With HSE06, we obtain for the Hf_In–F_O center in c-indium oxide a pair binding energy (positive means attraction) for Fermi level at the host's own trapped hole's level of -0.49 eV, a pair binding energy (positive means attraction) for Fermi level in the middle of the gap of -0.49 eV, a pair binding energy (positive means attraction) for Fermi level at the conduction band minimum of -0.49 eV and a pair binding energy (positive means attraction) for neutral pair from neutral constituents of -0.49 eV.

Calculations on KNO in C2/m with r²SCAN shifted to the HSE06 gap yield an index of refraction for b-polarized light (589 nm) of 1.48, a 589 nm refractive index for polarization 20° off the c-axis of 1.54 and a refractive index at 589 nm in a direction 34° from the a axis of 1.99.

With r²SCAN+U, we obtain for ErCu3Fe4O12 in Im-3 a specific heat at constant volume at 298 K of 0.491 J g⁻¹ K⁻¹.

With r2SCAN, we obtain for La2Al3Sn in Pmm2 an Im ε_inter at ħω = 3 eV of 16 and an Im ε_inter at ħω = 5 eV of 9.2.

With r2SCAN, we obtain for the (0001) surface of Li2SrMg2 in R-3m an E_surf of 0.51 J m⁻².

Calculations on hole carriers in Y2MgSe4 spinel with r²SCAN + SOC yield a Seebeck coefficient S at room temperature and doping concentration 1e+18 cm⁻³ of 534 μV/K, a Seebeck coefficient S at room temperature and doping concentration 1e+19 cm⁻³ of 337 μV/K, a Seebeck coefficient S at room temperature and doping concentration 1e+20 cm⁻³ of 155 μV/K and a Seebeck coefficient S at room temperature and doping concentration 1e+21 cm⁻³ of 45 μV/K.

With r2SCAN, we obtain for CrMn2Pd in Fm-3m (remark: doubtful) an enthalpy of formation of 0.07 eV per atom.

Calculations on Cs2Cu3TiF12 in P21/c with r2SCAN yield an elastic modulus c44 of 18.0 GPa, an elastic modulus c55 of 20.0 GPa, an elastic modulus c66 of 20.2 GPa, an elastic modulus c15 of -3.1 GPa, an elastic modulus c25 of -7.4 GPa and an elastic modulus c35 of -9.1 GPa.

With rVV10, we obtain for Nb3SeTe8 in C2/m (+2.25% shear strain between [100] and [010]) a softest optical mode frequency at q = 0 (negative if unstable) of -31.47 cm^-1.

Calculations on NiPt6Cu in C2/m with r2SCAN yield a plasma energy ħω_p of 4.33 eV, an rms Fermi velocity ⟨v_F²⟩^(1/2) of 3.08 ×10⁵ m/s, a figure of merit ρ0λ of 10.1 ×10⁻¹⁶ Ω m², a smallest principal plasma frequency of 4.25 eV, a max. plasma freq. of 4.41 eV and a resistivity–mean free path product along the best axis of 9.43 ×10⁻¹⁶ Ω m².

With r2SCAN, we obtain for CaNbF6 in C2/m a vibrational contribution to the free energy at 50 K of 44 meV/atom, a vibrational contribution to the free energy at 100 K of 40 meV/atom, a vibrational contribution to the free energy at 200 K of 23 meV/atom, a vibrational contribution to the free energy at 600 K of -126 meV/atom and a vibrational contribution to the free energy at 1000 K of -345 meV/atom.

Calculations on Ca8PtZn2 in C2/m with r2SCAN yield an electron occupation of the 5d subshell per platinum atom of 9.5, a mean energy of the filled platinum 5d states measured from the Fermi level of -2.99 eV, an electron occupation of the 3d subshell per zinc atom of 10 and a mean energy of the filled zinc 3d states measured from the Fermi level of -7.04 eV.